| Compound | Symmetry | Theory | Result |
|---|---|---|---|
| Sr₆PS₄ | #63 | r2SCAN+rVV10 | conventional cell volume (Z = 4) 1275 Å³; volume per atom 28.98 Å³ |
| Ba₃₅MnO₃₆ | #156 | r2SCAN0 | cell volume (Z = 1) 1453 Å³ |
| Ti₃ZnN | #221 | MS1 | unit cell volume (5 atoms) 68.95 Å³ |
| Cu₂ZnSiTe₂S₂ | #5 | r2SCAN | cell volume V (Z = 2) 350.1 Å³ |
| MnP-type iron monophosphide | #62 | PBE | volume of the conventional unit cell 91.91 Å³; number of atoms in the cell 8; volume per atom 11.49 Å³ |
| InAl₂Sb₃ | #119 | r2SCAN | unit-cell volume 375.8 Å³; number of atoms in the cell 12; volume per atom 31.32 Å³ |
| Zr₆TcTe₂ | #189 | r2SCAN | unit cell volume 196.0 Å³; number of formula units Z 1 |
| InBAl₂Sb₄ | #25 | SevenNet-0 (machine-learned potential) | conventional cell volume 223.2 Å³; number of formula units Z 1 |
| Cd₄SSe₃ | #38 | HSE06 | cell volume 450.0 Å³; number of atoms in the cell 16 |
| Ag₅Fe₃Al₂S₁₀ | #6 | r2SCAN | unit cell volume (20 atoms) 420.4 Å³ |
| CsKSe | R-3m | PET-OMat-S (machine-learned potential) | cell volume (hexagonal axes) 814.1 Å³; number of atoms in the cell 18 |
| Sr₂Sc₂GeO₃ | #129 | r2SCAN | unit cell volume 290.1 Å³; number of formula units Z 2 |
| Y₄Hf₃O₁₂ | #2 | r2SCAN | cell volume 249.7 Å³; number of formula units Z 1 |
| MgH₄O₂Br₂ | #12 | r2SCAN | unit cell volume 287.0 Å³; number of atoms in the cell 18; volume per atom 15.94 Å³ |
| LaCuGe | P-6m2 | r2SCAN | unit cell volume (3 atoms) 66.12 Å³ |
| NaCl-type cadmium sulfide | - | r2SCAN | unit-cell volume (Z = 4) 163.1 Å³ |
| GaSnO₃ | #162 | PBEsol | volume of the unit cell 147.3 Å³; number of atoms in the cell 10 |
| Ga₄AlAs₃Sb₂ | #8 | MACE-MPA-0+D3(BJ) (machine-learned potential) | volume of the unit cell 499.5 Å³; number of atoms in the cell 20 |
| CuTa3S6 | Cmc21 | r2SCAN | volume of the unit cell (Z = 4) 761.2 Å³; volume per atom 19.03 Å³ |
| PtCoOSe | #160 | PET-OMAD-S (machine-learned potential) | cell volume (hexagonal axes) 159.6 Å³; number of formula units Z 3 |
| TiWGe4 | F222 | r2SCAN | unit cell volume (Z = 4) 371.7 Å³; volume per atom 15.49 Å³ |
| orthorhombic bismuth chromite | - | r2SCAN+rVV10 | unit-cell volume (20 atoms) 230.2 Å³ |
| Mg2MnH7 | P42nm | r2SCAN | unit-cell volume 145.4 Å³; number of atoms in the cell 20 |
| InTaF₆ | #148 | r2SCAN | unit cell volume (hexagonal axes) 390.2 Å³; number of atoms in the cell 24 |
| TiSi₂Se₆ | #162 | MACE-MPA-0 (machine-learned potential) | conventional cell volume (9 atoms) 189.6 Å³; volume per atom 21.07 Å³ |
| V₂RhAuNi₈ | #115 | MACE-MPA-0 (machine-learned potential) | volume of the unit cell (Z = 1) 146.3 Å³ |
| In₃Al₂BN₆ | #8 | PBE | unit cell volume (Z = 2) 294.5 Å³; volume per atom 12.27 Å³ |
| Sr2CoGa6 | C2/m | r2SCAN | cell volume (18 atoms) 382.9 Å³ |
| Pd₆PtAg₂ | #12 | r2SCAN | volume of the unit cell (Z = 2) 277.9 Å³ |
| B2NP | P3m1 | LDA | volume of the conventional unit cell (4 atoms) 34.01 Å³ |
| Sc₂Te₅O₁₃ | #2 | HSE06+D3 | unit cell volume (Z = 2) 548.4 Å³; volume per atom 13.71 Å³ |
| Ag₂InGaSe₄ | #82 | PBEsol | cell volume (16 atoms) 428.8 Å³ |